Computed values

ZnTe (space group F-43m); r2SCAN+D3(BJ); unit cell volume 222.4 Å³; number of atoms in the cell 8
Al2Ni (space group No. 63); PBEsol; unit cell volume (12 atoms) 157.4 Å³
BiGaMgTe (space group No. 25); r2SCAN+rVV10; cell volume V (12 atoms) 389.5 Å³; volume per atom 32.46 Å³
CoEuGe3 (space group No. 107); r2SCAN; unit-cell volume (Z = 2) 180.8 Å³; volume per atom 18.08 Å³
Ca2La2Ir8As7P (space group I4mm); PET-OMat-S (machine-learned potential); cell volume V (40 atoms) 768.2 Å³
IrTiZn2 (space group No. 11); r2SCAN; volume of the conventional unit cell 114.7 Å³; number of formula units Z 2; volume per atom 14.34 Å³
AlScZn2 (space group No. 123); r2SCAN; unit cell volume (4 atoms) 66.20 Å³
GaTi2Zn (space group No. 123); SevenNet-0 (machine-learned potential); volume of the unit cell 61.78 Å³; number of formula units Z 1; volume per atom 15.44 Å³
CuLaPb (space group No. 186); PBEsol; unit-cell volume (6 atoms) 146.5 Å³; volume per atom 24.41 Å³
Li3NO3W (space group No. 31); r2SCAN; cell volume (16 atoms) 178.1 Å³
Bi2PoTe2 (space group No. 11); r2SCAN+rVV10; conventional cell volume 356.1 Å³; number of atoms in the cell 10
AlBaNdO4 (space group No. 19); r2SCAN; unit-cell volume (28 atoms) 404.6 Å³
Rb2PdS (space group Cmcm); r2SCAN; volume of the conventional unit cell 441.4 Å³; number of atoms in the cell 16
HfS2 (space group P63/mmc); r2SCAN+D3(BJ); cell volume V 132.6 Å³; number of formula units Z 2; volume per atom 22.10 Å³
In2Pd3Sn3 (space group No. 166); WC; cell volume V (hexagonal axes) 487.3 Å³; number of atoms in the cell 24
AlB5N3P3 (space group No. 5); PET-OMat-S+D3(BJ) (machine-learned potential); unit cell volume (Z = 2) 350.9 Å³
cupric sulfide (CuS) (space group No. 166); r2SCAN; volume of the unit cell (hexagonal axes) 836.6 Å³; number of formula units Z 24
antiperovskite Mn3CuN (space group Pm-3m); HSE06 (remark: not the ground state); volume of the unit cell 63.88 Å³; number of formula units Z 1
GaGe3 (space group No. 122); r2SCAN+rVV10; unit-cell volume 364.5 Å³; number of atoms in the cell 16
Ni3Pd (space group Cmmm); LDA; volume of the conventional unit cell 91.41 Å³; number of atoms in the cell 8
N6Ta5 (space group No. 193); PET-MAD-S 1.6 (machine-learned potential); unit-cell volume 243.7 Å³; number of formula units Z 2
CoFe2Ni (space group No. 123); PBEsol; cell volume 43.93 Å³; number of atoms in the cell 4
Mg3CdO4 (space group Cmmm); revTPSS; unit-cell volume 168.3 Å³; number of formula units Z 2
Heusler GeMnRh2 (space group No. 225); PBEsol; volume of the conventional unit cell (Z = 4) 215.3 Å³; volume per atom 13.46 Å³